First-principles data

PdTiCe₂As₂O₂ (#115) was studied in DFT (r2SCAN), where its total magnetic moment equals 0.00 μB per formula unit.
Cu₂SiSe₂S (#9) was studied in hybrid DFT (HSE06), where its total magnetic moment equals 0.00 μB per formula unit.
TaTiHoO₆ (#14) was studied in r²SCANh (remark: 4f moments left out), where its total magnetic moment equals 0.00 μB per formula unit.
NbMnBa₂O₆ (#139) was studied in r²SCAN+U, where its total magnetic moment equals 0.00 μB per formula unit.
Within r²SCAN+rVV10, Fe₂Gd₂Br (#194) (remark: the magnetic order is undecided) is found to have a total magnetic moment of 12.39 μB per formula unit.
AlRbGe₃O₈ (#84) was studied in r²SCAN+rVV10, where its total magnetic moment equals 0.00 μB per formula unit.
Within r²SCAN+U, V₂Y₂O₇ (#227) is found to have a total magnetic moment of 2.00 μB per formula unit.
Within DFT (PBE), Tl₂Rh (#140) is found to have a total magnetic moment of 0.00 μB per formula unit.